Computed values

With HSE06+SOC, we obtain for negative charge carriers (e⁻) in monoclinic lithium calcium aluminum nitride LiCaAlN2 (space group P21/c) a peak thermoelectric power factor per relaxation time at 300 K of 15 ×10¹⁰ W/(m K² s), a peak thermoelectric power factor per relaxation time at 600 K of 40 ×10¹⁰ W/(m K² s) and a peak thermoelectric power factor per relaxation time at 900 K of 63 ×10¹⁰ W/(m K² s).
With HSE06+SOC, we obtain for negative charge carriers (e⁻) in tetragonal ordered In0.5Ga0.5S (space group I4/mcm) a peak thermoelectric power factor per relaxation time at 300 K of 2.5 ×10¹⁰ W/(m K² s), a peak thermoelectric power factor per relaxation time at 600 K of 7.0 ×10¹⁰ W/(m K² s) and a peak thermoelectric power factor per relaxation time at 900 K of 14 ×10¹⁰ W/(m K² s).
With HSE06+SOC, we obtain for negative charge carriers (e⁻) in trigonal InGeSe3 (space group P-31m) a maximum S²σ/τ at 900 K for abs(S) ≥ 100 μV/K of 8.0 ×10¹⁰ W/(m K² s).
With HSE06+SOC, we obtain for holes in BiIn3S6 (space group P21/m) a peak thermoelectric power factor per relaxation time at 300 K of 5.5 ×10¹⁰ W/(m K² s), a peak thermoelectric power factor per relaxation time at 600 K of 9.5 ×10¹⁰ W/(m K² s) and a peak thermoelectric power factor per relaxation time at 900 K of 17 ×10¹⁰ W/(m K² s).
Calculations on negative charge carriers (e⁻) in rhombohedral CuSbS3 (space group R-3) with r2SCAN+SOC (remark: The undoped crystal's own electrons and holes change the coefficient by 10 μV/K or more up to 10¹⁹ per cm³ at 600 K and up to 10²⁰ at 900 K, and the second set's often at heavier doping and lower temperature too. Those values hang on the gap, and on giving electrons and holes the same relaxation time. r2SCAN usually makes a gap too narrow. HSE06 gives these bands a gap of 0.86 eV) yield a peak thermoelectric power factor per relaxation time at 300 K of 5.2 ×10¹⁰ W/(m K² s), a peak thermoelectric power factor per relaxation time at 600 K of 13 ×10¹⁰ W/(m K² s) and a peak thermoelectric power factor per relaxation time at 900 K of 19 ×10¹⁰ W/(m K² s).
With r2SCAN+SOC, we obtain for holes in monoclinic CuAlTeS (space group Cc) a peak thermoelectric power factor per relaxation time at 300 K of 10 ×10¹⁰ W/(m K² s), a peak thermoelectric power factor per relaxation time at 600 K of 27 ×10¹⁰ W/(m K² s) and a peak thermoelectric power factor per relaxation time at 900 K of 42 ×10¹⁰ W/(m K² s).
Calculations on holes in tetragonal gallium tin telluride Ga2SnTe (space group I-42d) with r2SCAN+SOC (remark: The undoped crystal's own electrons and holes change the coefficient by 10 μV/K or more up to 10¹⁹ per cm³ at 600 K and up to 10¹⁹ at 900 K, and the second set's often at heavier doping and lower temperature too. Those values, of which some even have their sign reversed, hang on the gap, and on giving electrons and holes the same relaxation time. r2SCAN usually makes a gap too narrow. HSE06 gives these bands a gap of 0.56 eV) yield a peak thermoelectric power factor per relaxation time at 300 K of 6.2 ×10¹⁰ W/(m K² s), a peak thermoelectric power factor per relaxation time at 600 K of 22 ×10¹⁰ W/(m K² s) and a peak thermoelectric power factor per relaxation time at 900 K of 42 ×10¹⁰ W/(m K² s).
Calculations on holes in cubic disodium telluride (space group Fm-3m) with r2SCAN+SOC yield a peak thermoelectric power factor per relaxation time at 300 K of 13 ×10¹⁰ W/(m K² s), a peak thermoelectric power factor per relaxation time at 600 K of 35 ×10¹⁰ W/(m K² s) and a peak thermoelectric power factor per relaxation time at 900 K of 51 ×10¹⁰ W/(m K² s).
Calculations on holes in K2Zr(IO3)6 (space group R-3) with r2SCAN+SOC yield a peak thermoelectric power factor per relaxation time at 300 K of 5.6 ×10¹⁰ W/(m K² s), a peak thermoelectric power factor per relaxation time at 600 K of 7.0 ×10¹⁰ W/(m K² s) and a peak thermoelectric power factor per relaxation time at 900 K of 7.8 ×10¹⁰ W/(m K² s).
Calculations on holes in monoclinic Cu2HgGeSe3S (space group Cm) with r2SCAN+SOC (remark: The undoped crystal's own electrons and holes change the coefficient by 10 μV/K or more up to 10¹⁹ per cm³ at 300 K, up to 10²⁰ at 600 K and up to 10²⁰ at 900 K, and the second set's often at heavier doping and lower temperature too. Those values, of which some even have their sign reversed, hang on the gap, and on giving electrons and holes the same relaxation time. r2SCAN usually makes a gap too narrow. HSE06 gives these bands a gap of 0.58 eV) yield a maximum S²σ/τ at 300 K for abs(S) ≥ 100 μV/K of 13 ×10¹⁰ W/(m K² s).
With r2SCAN+SOC, we obtain for negative charge carriers (e⁻) in cubic ordered GaAs0.75P0.25 (space group P-43m) a peak thermoelectric power factor per relaxation time at 300 K of 17 ×10¹⁰ W/(m K² s), a peak thermoelectric power factor per relaxation time at 600 K of 59 ×10¹⁰ W/(m K² s) and a peak thermoelectric power factor per relaxation time at 900 K of 120 ×10¹⁰ W/(m K² s).
With HSE06+SOC, we obtain for negative charge carriers (e⁻) in hexagonal barium copper arsenide BaCuAs (space group P-6m2) a peak thermoelectric power factor per relaxation time at 300 K of 49 ×10¹⁰ W/(m K² s), a peak thermoelectric power factor per relaxation time at 600 K of 91 ×10¹⁰ W/(m K² s) and a peak thermoelectric power factor per relaxation time at 900 K of 120 ×10¹⁰ W/(m K² s).
Calculations on holes in orthorhombic aluminium tetraoxycarbide (space group Cmc21) with r2SCAN+SOC (remark: The holes are so heavy that they may hop rather than move in bands, which the calculation assumes) yield a peak thermoelectric power factor per relaxation time at 300 K of 14 ×10¹⁰ W/(m K² s), a peak thermoelectric power factor per relaxation time at 600 K of 14 ×10¹⁰ W/(m K² s) and a peak thermoelectric power factor per relaxation time at 900 K of 13 ×10¹⁰ W/(m K² s).
With HSE06+SOC, we obtain for holes in orthorhombic lithium orthothioborate (space group Pnma) a peak thermoelectric power factor per relaxation time at 300 K of 15 ×10¹⁰ W/(m K² s), a peak thermoelectric power factor per relaxation time at 600 K of 29 ×10¹⁰ W/(m K² s) and a peak thermoelectric power factor per relaxation time at 900 K of 32 ×10¹⁰ W/(m K² s).
With HSE06+SOC, we obtain for holes in rhombohedral barium tantalum oxide Ba3Ta2O8 (space group R-3m) a peak thermoelectric power factor per relaxation time at 300 K of 20 ×10¹⁰ W/(m K² s), a peak thermoelectric power factor per relaxation time at 600 K of 22 ×10¹⁰ W/(m K² s) and a peak thermoelectric power factor per relaxation time at 900 K of 20 ×10¹⁰ W/(m K² s).
With HSE06+SOC, we obtain for negative charge carriers (e⁻) in orthorhombic barium germanide Ba2Ge (space group Pnma) a maximum S²σ/τ at 900 K for abs(S) ≥ 100 μV/K of 16 ×10¹⁰ W/(m K² s).
With r2SCAN+SOC, we obtain for negative charge carriers (e⁻) in TiP-type hafnium monophosphide (remark: The undoped crystal's own electrons and holes change the coefficient by 10 μV/K or more up to 10²¹ per cm³ at 300 K, up to 10²¹ at 600 K and up to 10²¹ at 900 K, and the second set's often at heavier doping and lower temperature too. Those values hang on the overlap, and on giving electrons and holes the same relaxation time. r2SCAN can close a real gap) a peak thermoelectric power factor per relaxation time at 600 K of 16 ×10¹⁰ W/(m K² s) and a peak thermoelectric power factor per relaxation time at 900 K of 24 ×10¹⁰ W/(m K² s).
Calculations on holes in monoclinic C6H8AgN3O2 (space group P21) with r2SCAN+SOC yield a peak thermoelectric power factor per relaxation time at 300 K of 11 ×10¹⁰ W/(m K² s), a peak thermoelectric power factor per relaxation time at 600 K of 11 ×10¹⁰ W/(m K² s) and a peak thermoelectric power factor per relaxation time at 900 K of 9.9 ×10¹⁰ W/(m K² s).
With r2SCAN+SOC, we obtain for holes in Sc2Te3 (space group Fddd) (remark: The undoped crystal's own electrons and holes change the coefficient by 10 μV/K or more up to 10¹⁹ per cm³ at 300 K, up to 10²⁰ at 600 K and up to 10²⁰ at 900 K, and the second set's often at heavier doping and lower temperature too. Those values, of which some even have their sign reversed, hang on the overlap, and on giving electrons and holes the same relaxation time. r2SCAN can close a real gap. HSE06 gives these bands a gap of 0.26 eV) a peak thermoelectric power factor per relaxation time at 300 K of 2.8 ×10¹⁰ W/(m K² s), a peak thermoelectric power factor per relaxation time at 600 K of 7.7 ×10¹⁰ W/(m K² s) and a peak thermoelectric power factor per relaxation time at 900 K of 13 ×10¹⁰ W/(m K² s).
With r2SCAN+SOC, we obtain for electrons in Sr3ScIrO6 (space group R-3c) a peak thermoelectric power factor per relaxation time at 300 K of 11 ×10¹⁰ W/(m K² s), a peak thermoelectric power factor per relaxation time at 600 K of 18 ×10¹⁰ W/(m K² s) and a peak thermoelectric power factor per relaxation time at 900 K of 21 ×10¹⁰ W/(m K² s).
With r2SCAN+SOC, we obtain for negative charge carriers (e⁻) in orthorhombic dicalcium silicide (remark: The undoped crystal's own electrons and holes change the coefficient by 10 μV/K or more up to 10¹⁸ per cm³ at 600 K and up to 10¹⁹ at 900 K, and the second set's often at heavier doping and lower temperature too. Those values hang on the gap, and on giving electrons and holes the same relaxation time. r2SCAN usually makes a gap too narrow. HSE06 gives these bands a gap of 0.71 eV) a maximum S²σ/τ at 300 K for abs(S) ≥ 100 μV/K of 3.3 ×10¹⁰ W/(m K² s) and a maximum S²σ/τ at 600 K for abs(S) ≥ 100 μV/K of 25 ×10¹⁰ W/(m K² s).
With r2SCAN+SOC, we obtain for holes in monoclinic ScSi4B18C (space group C2/m) (remark: The undoped crystal's own electrons and holes change the coefficient by 10 μV/K or more up to 10¹⁸ per cm³ at 900 K, and the second set's often at heavier doping and lower temperature too. Those values hang on the gap, and on giving electrons and holes the same relaxation time. r2SCAN usually makes a gap too narrow) a peak thermoelectric power factor per relaxation time at 300 K of 20 ×10¹⁰ W/(m K² s), a peak thermoelectric power factor per relaxation time at 600 K of 40 ×10¹⁰ W/(m K² s) and a peak thermoelectric power factor per relaxation time at 900 K of 51 ×10¹⁰ W/(m K² s).
Calculations on holes in tetragonal Ca4SbPO (space group I4mm) with r2SCAN+SOC yield a peak thermoelectric power factor per relaxation time at 300 K of 5.7 ×10¹⁰ W/(m K² s), a peak thermoelectric power factor per relaxation time at 600 K of 19 ×10¹⁰ W/(m K² s) and a peak thermoelectric power factor per relaxation time at 900 K of 35 ×10¹⁰ W/(m K² s).
With HSE06+SOC, we obtain for negative charge carriers (e⁻) in monoclinic barium bromate (space group C2/c) a peak thermoelectric power factor per relaxation time at 300 K of 15 ×10¹⁰ W/(m K² s), a peak thermoelectric power factor per relaxation time at 600 K of 26 ×10¹⁰ W/(m K² s) and a peak thermoelectric power factor per relaxation time at 900 K of 33 ×10¹⁰ W/(m K² s).